When tetragonal Pd5Ni2Mg (P4/mmm) (double counting: fixed, bands: pbesol, kelvin: 600) is calculated with PBEsol+DMFT at 600 K with a fixed double counting, paramagnetic, the energy gap from paramagnetic DMFT is 0.0 eV, the correlation-induced mass enhancement calculated with DMFT is 1.88, the γ_DMFT per f.u. is 51.4 mJ/(mol K²), the maximum persistent local magnetic moment along one axis in the paramagnetic state (DMFT) is 0.65 μB and the max. local √⟨m_z²⟩ (DMFT) is 1.08 μB.